[r2SCAN] NiPtCuGa in Pmmm: energy of the highest-frequency phonon mode = 32 meV
[r2SCAN] Ti4VRh3 in I4/mmm: energy of the highest-frequency phonon mode = 42 meV
[r2SCAN] Zr3ZnO in Cmcm: energy of the highest-frequency phonon mode = 53 meV
[PBEsol + spin-orbit coupling] Ti7TaN8 in Fm-3m: energy of the highest-frequency phonon mode = 79 meV
[r2SCAN] Ti2ZnN in P63/mmc: energy of the highest-frequency phonon mode = 77 meV
[PBEsol + spin-orbit coupling] Rh6Sn5B2 in P-62m: energy of the highest-frequency phonon mode = 77 meV
[r2SCAN] YbCdPb in P-62m: energy of the highest-frequency phonon mode = 17 meV
[r2SCAN] L12 Ni3Ge: energy of the highest-frequency phonon mode = 39 meV
[r2SCAN] TmBi in Fm-3m: energy of the highest-frequency phonon mode = 17 meV
[r2SCAN] Ca2Pt2Ga in C2/c: energy of the highest-frequency phonon mode = 30 meV
[r2SCAN] Pr2MoC2 in P42/mnm: energy of the highest-frequency phonon mode = 76 meV
[r2SCAN] Ba3Mg3In8 in Immm: energy of the highest-frequency phonon mode = 26 meV
[PBEsol + spin-orbit coupling] TaV4W in F-43m: energy of the highest-frequency phonon mode = 52 meV
[PBEsol on HSE06 bands] hexagonal CdS, free carriers (electrons): energy of the highest-frequency phonon mode = 37 meV
[PBEsol + spin-orbit coupling] HfPdPtAu in I-4m2: energy of the highest-frequency phonon mode = 23 meV
[PBEsol + spin-orbit coupling] Hf2Pd in I4/mmm: energy of the highest-frequency phonon mode = 22 meV
[r2SCAN] DyMgSn in I4/mmm: energy of the highest-frequency phonon mode = 36 meV
[r2SCAN] CuAl in Cmcm: energy of the highest-frequency phonon mode = 43 meV
[r2SCAN] HfZrC2 in R-3m: energy of the highest-frequency phonon mode = 86 meV
[PBEsol + spin-orbit coupling] Sr2PdPt2 in Immm: energy of the highest-frequency phonon mode = 25 meV
[r2SCAN] LaAg2Zn3 in P6/mmm: energy of the highest-frequency phonon mode = 26 meV
[r2SCAN] Mg4Rh7As6 in Im-3m: energy of the highest-frequency phonon mode = 35 meV
[r2SCAN] Hf2Ge in I4/mcm: energy of the highest-frequency phonon mode = 31 meV